formula & symmetry & case & method & remark & result \\
\hline
OsB2 on α-Ga2O3(11-20) & - & - & r2SCAN with HSE06 band edges & this method failed its lab check & electron barrier 0.73 eV; hole barrier 3.89 eV \\
cubic Zr$_4$BN$_3$ & Pm-3m & dilute Ni solute & r²SCAN & it replaces B & heat of solution at saturation 1.41 eV; change of volume 5.7 Å³ per solute atom \\
tetragonal aluminum bismuth arsenide (Al2BiAs) & I-42d & at T = 600 K & r2SCAN+rVV10 & - & lattice thermal conductivity 8.2 W/(m K); isotopically pure lattice thermal conductivity 8.2 W/(m K); lattice thermal conductivity in 100 nm grains 3.6 W/(m K); lattice thermal diffusivity 5.5 mm²/s; isochoric heat capacity 1.50 MJ/(m³ K); heat capacity weighted anharmonic linewidth percent of frequency 0.95 \\
orthorhombic ZrICl$_2$ & Cmcm & - & HSE & - & calculated least direct gap 1.03 eV \\